rubidium bichromate in P-1 / DFT (r2SCAN) / calculated Eg^dir 3.01 eV